According to DFT (r2SCAN), AgZnAsS3 in Cc, no. 9 has an electronic permittivity of 7.36, an ionic permittivity of 4.44, a refractive index of 2.71, a birefringence of 0.246, a reflectance below the gap of 0.213 and an electronic polarisability of 20.4 Å³ per formula unit.

At the hybrid DFT (HSE06) level, Na3Sr3GaAs4 in P63mc shows an electronic permittivity of 7.17, a refractive index of 2.68, a birefringence of 0.133, a reflectance below the gap of 0.208 and an electronic polarisability of 47.8 Å³ per formula unit.

According to DFT (r2SCAN), MgZnS2 in I-42d has an electronic permittivity of 4.50, an ionic permittivity of 2.84, a refractive index of 2.12, a birefringence of 0.016, a reflectance below the gap of 0.129 and an electronic polarisability of 10.9 Å³ per formula unit.

At the hybrid DFT (HSE06) level, BaSr3Te4 in Pm-3m, no. 221 shows an electronic permittivity of 5.32, a refractive index of 2.31, a birefringence of 0.000, a reflectance below the gap of 0.156 and an electronic polarisability of 43.6 Å³ per formula unit.

According to r2SCAN and HSE06, marcasite sodium hyperoxide has an electronic permittivity of 2.08, an ionic permittivity of 2.11, a refractive index of 1.44, a birefringence of 0.099, a reflectance below the gap of 0.033 and an electronic polarisability of 2.49 Å³ per formula unit.

According to r2SCAN+rVV10 and HSE06, NaGdSe2 in R-3m, no. 166 has an electronic permittivity of 5.40, an ionic permittivity of 7.50, a refractive index of 2.32, a birefringence of 0.274, a reflectance below the gap of 0.159 and an electronic polarisability of 14.6 Å³ per formula unit.

According to hybrid DFT (HSE06), pyroxene-type BiGaO3 has an electronic permittivity of 4.52, a refractive index of 2.13, a birefringence of 0.114, a reflectance below the gap of 0.130 and an electronic polarisability of 8.97 Å³ per formula unit.

According to r2SCAN and r2SCAN+rVV10, BaCa2SbAs in P4mm, no. 99 has an electronic permittivity of 6.21, an ionic permittivity of 6.38, a refractive index of 2.49, a birefringence of 0.091, a reflectance below the gap of 0.183 and an electronic polarisability of 29.8 Å³ per formula unit.